Within mTASK, Ba4Cd2PSb3 [Cm] is found to have a calculated band gap of 1.5 eV.
Within r2SCAN+rVV10, P63/mmc Tc(0001) on P4/mmm TiAl(101) is found to have a work of separation of 5.06 J/m², a shortest distance across of 2.67 Å and a contact potential of 0.24 eV.
germanium monophosphide [P-3m1] was studied in r2SCAN+rVV10, where its reflectance (450 nm) equals 37 %, its reflectance (550 nm) equals 37 %, its reflectance (633 nm) equals 38 % and its reflectance (650 nm) equals 38 %.
N(O) in palladium(II) selenate [C2/c] (Wyck. 8f, x/a = 0.02, y/b = 0.23, z/c = 0.08) was studied in r2SCAN with HSE06 band edges, where its emission width at 300 K (hole capture at charge -1) equals 0.40 eV.
intermetallic Mg3Pd2Ag2 [C2/m] was studied in DFT (r2SCAN), where its field gradient Vzz (Pd) equals -4.01 ×10²¹ V/m², its field gradient's asymmetry (Pd) equals 0.30, its quadrupole coupling size (Pd) equals 63.9 MHz, its highest NQR line (Pd) equals 18.8 MHz, its field gradient Vzz (Ag) equals -2.29 ×10²¹ V/m² and its field gradient's asymmetry (Ag) equals 0.38.
CeHRuSi [P4/nmm] was studied in DFT (r2SCAN), where its field gradient Vzz (H) equals -0.08 ×10²¹ V/m², its field gradient's asymmetry (H) equals 0.00, its quadrupole coupling size (H) equals 0.0054 MHz and its highest NQR line (H) equals 0.004 MHz.
Cu6PbWSe8 [F-43m] was studied in DFT (PBEsol), where its formation energy equals -0.2 eV per atom.
Vac(C) in Ba3C3IrN3 [P63/m] (in the growth limit that most favours this defect) was studied in r2SCAN with HSE06 band edges, where its formation energy with Fermi level in mid gap equals 1.03 eV.
Ca7Mn8O48SbTe8 [P1] was studied in r2SCAN+U (remark: the magnetic order is undecided), where its largest atomic moment equals 3.32 μB, its magnetisation equals 0.01 T and its lead of parallel spins over the best other order equals -1 meV per magnetic atom.
intermetallic Ru3Pt [Pm-3m] was studied in hybrid DFT (HSE06), where its lowest optical phonon at the zone centre (negative if imaginary) equals 138.7 cm⁻¹.
cubic strontium magnesium molybdenum oxide was studied in HSE06+BSE, where its binding energy of the lowest direct exciton equals 1.170 eV.
Within r2SCAN+rVV10, C22H24O2 [P-1] is found to have an energy above hull of 121 meV/atom, a cohesive energy of 4.97 eV/atom and a density of 1.30 g/cm³.